Simulation summary

At the r2SCAN with HSE06 band edges level, a fluorine vacancy in CaSrF4 [R-3m] (Wyckoff position 6c at (0, 0, 0.13), growth conditions giving the defect its lowest formation energy) shows a defect formation energy ΔHD,q (q = +1, EF = EV) of -6.94 eV, a defect formation energy ΔHD,q (q = 0, EF = EV) of 0.58 eV and a defect formation energy ΔHD,q (q = -1, EF = EV) of 9.06 eV.